When ZnGa2SnAs4 (I-4) is calculated with r2SCAN+rVV10, quasi-harmonic to first order, at constant pressure, with the electrons' part, if any, the Cp(300 K) from r2SCAN is 188.0 J/(mol K).
When Na2Ca3Al2F14 (I2_13) is calculated with r2SCAN+rVV10, quasi-harmonic to first order, at constant pressure, with the electrons' part, if any, the Cp(300 K) from r2SCAN is 441 J/(mol K).
We ran r2SCAN, quasi-harmonic to first order, at constant pressure, with the electrons' part, if any on BaCa2MgSi2O8 (P-3) and found that its Cp(300 K) from r2SCAN is 256 J/(mol K).
When chromium aluminum carbide MAX phase (Cr2AlC) (P6_3/mmc) is calculated with r2SCAN, quasi-harmonic to first order, at constant pressure, with the electrons' part, if any, the Cp(300 K) from r2SCAN is 80.0 J/(mol K). As measured, it has a heat capacity of 84 J/(mol K) (ceramic, 298 K).